compound  symmetry  theory  result
Na2GaTiCl6  P1, No. 1  r2SCAN+U+rVV10  site moments (Ti) 0.84 μB
Rb3SbS3  P213, No. 198  r2SCAN+rVV10  energy above hull 0.0 meV/atom; cohesive energy 3.24 eV/atom; density 3.38 g/cm³; formation energy with spin-orbit coupling -1.163 eV/atom